DFT results

AuPt2Ru [R-3m] | r2SCAN meta-GGA | E_above_hull 81 meV atom⁻¹ | cohesive energy of the solid 5.21 eV atom⁻¹ | electronic density of states at the Fermi level N(EF) 1.06 per eV per atom | Sommerfeld constant without mass enhancement 9.96 mJ/(mol K²) | calculated density 18.58 g/cc | DFT+SOC formation energy 0.059 eV atom⁻¹